DFT results

crystal  space group  system  theory  result
RhF3  R-3c  S_{F} defect  r2SCAN with HSE06 band edges  zero-phonon line (ZPL) for hole capture at q = -1 2.85 eV; E_rel (h⁺ capture at q = -1) 0.13 eV; photoluminescence peak energy for radiative recombination of a valence-band hole with the defect in charge state -1 2.72 eV; FWHM at 300 K of the luminescence from hole capture by a centre of charge -1 0.19 eV
C13H8Cl4N2  P-1  -  r2SCAN+rVV10 shifted to the HSE06 gap  n(0) 1.84; optical dielectric constant 3.40; refractive index at a wavelength of 589 nm 1.91; double refraction at long wavelengths 0.394; double refraction for 589 nm light 0.472; Abbe value 16
NdS3O11H  P21/c  -  r²SCAN  O 2p electron count per atom (filled states) 4.8; centre of gravity of the occupied O 2p states with respect to the top of the valence band -2.90 eV
Rh5Sc2Si  Pbam  -  r²SCAN  small-sphere absorption in water over the 400–700 nm range 11 μm²/μm³; small-sphere absorption in water over the 700–1350 nm range 6.0 μm²/μm³